Crystal  Space group  Functional  Result
tetragonal barium carbide  I4/mmm  RPBE  cell volume 145.8 Å³; number of atoms in the cell 6; volume per atom 24.30 Å³
ScAl3B8  P6/mmm  r2SCAN  cell volume 105.3 Å³; number of atoms in the cell 12
Zr2PdSi2  C2/m  r²SCAN+SOC  cell volume 169.8 Å³; number of formula units Z 2
FeCo4Ni8  C2/m  EAM (force field)  cell volume (Z = 2) 286.7 Å³
double antiperovskite Na6OSI2  -  SCAN+rVV10  cell volume (40 atoms) 943.8 Å³
In3PAsSb  P3m1  PBE  cell volume 182.8 Å³; number of atoms in the cell 6
Sr3Rh7Si2  R-3m  r2SCAN  cell volume (hexagonal axes, 36 atoms) 647.6 Å³; volume per atom 17.99 Å³
BaSCl  C2/m  HSE06  cell volume (Z = 4) 366.6 Å³
Cu2GaSe2S  Cc  r2SCAN  cell volume (24 atoms) 484.6 Å³
FrRbK2Cl4  P2/m  r2SCAN  cell volume 286.5 Å³; number of formula units Z 1; volume per atom 35.81 Å³
Ga5ScN6  Pmm2  PET-OMat-S (machine-learned potential)  cell volume (12 atoms) 146.9 Å³; volume per atom 12.24 Å³
NaCa3GdPd11O16  Cm  r2SCAN  cell volume (Z = 2) 776.3 Å³
SrCuIn2Ge  I4mm  SevenNet-l3i5 (machine-learned potential)  cell volume 234.1 Å³; number of atoms in the cell 10
cubic BaZrO3  Pm-3m  PBEsol  cell volume (Z = 1) 73.05 Å³
CsMgCrF6  P312  r²SCAN+U  cell volume 156.1 Å³; number of formula units Z 1
NbNi2  Fd-3m  r2SCAN  cell volume 307.0 Å³; number of formula units Z 8
LaMo2Si2C  P4/mmm  PBEsol  cell volume (Z = 1) 96.04 Å³
V6CoSi  Pm-3  r2SCAN  cell volume (8 atoms) 100.5 Å³; volume per atom 12.56 Å³
Mo6GaSi  Pm-3  HSE03  cell volume (8 atoms) 117.0 Å³
TaMo5  Cmmm  MACE-MPA-0 (machine-learned potential)  cell volume 193.2 Å³; number of formula units Z 2
LuYAl2O6  P4/mmm  r2SCAN  cell volume (Z = 1) 98.07 Å³
Na6SrBr8  Fm-3m  r2SCAN  cell volume (Z = 4) 1731 Å³; volume per atom 28.85 Å³
LaCoSi  P4/nmm  r²SCAN+rVV10  cell volume (Z = 2) 118.3 Å³
WRh  P4/nmm  HSE06  cell volume (Z = 4) 117.5 Å³